Simulation summary

We ran r2SCAN meta-GGA on LaRhGe2 (space group Cmcm) and found that its volume at 300 K is 20.90 Å³/atom, its density at 300 K is 7.69 g/cm³, its static bulk modulus is 106 GPa, its bulk modulus at 0 K is 104 GPa, its bulk modulus at 300 K is 102 GPa and its heat capacity at constant pressure at 300 K is 98.4 J/(mol K).
We ran PBEsol+DMFT on a CoNiAs(010) slab (space group Pnma) (film thickness 3.5 Å) and found that its electronic heat capacity coefficient γ is 41.73 mJ/(mol K²).
When Mg$_{2}$Rh$_{5}$PdB$_{2}$ (space group P4/mbm) is calculated with r2SCAN meta-GGA, the energy above hull is 33 meV/atom, the cohesive energy is 5.17 eV/atom, the states at Fermi level is 0.64 per eV per atom, the unenhanced Sommerfeld coefficient is 15.2 mJ/(mol K²) and the density is 8.75 g/cm³.
We ran PBEsol+DMFT on CoFe$_{5}$ (space group Amm2) and found that its electronic heat capacity coefficient γ is 27.258 mJ/(mol K²).
When Sc2MgPt4Ga (space group R-3m) is calculated with r2SCAN meta-GGA, the energy above hull is 57 meV/atom, the cohesive energy is 5.49 eV/atom, the states at Fermi level is 0.42 per eV per atom, the unenhanced Sommerfeld coefficient is 7.92 mJ/(mol K²), the density is 12.23 g/cm³ and the formation energy with spin-orbit coupling is -1.036 eV/atom.
We ran r2SCAN+U, quasi-harmonic to first order, at constant pressure, with the electrons' part, if any on MgMnTi2O6 (space group R3) and found that its heat capacity at constant pressure at 300 K by r2SCAN+U is 190 J/(mol K).
When SrNiSnGe2 (space group I4mm) is calculated with PBEsol+DMFT, the electronic heat capacity coefficient γ is 4.985 mJ/(mol K²).
We ran PBEsol+DMFT on a CrAs$_{2}$(010) slab (space group Cmc2$_{1}$) (film thickness 11.3 Å) and found that its electronic heat capacity coefficient γ is 7.530 mJ/(mol K²).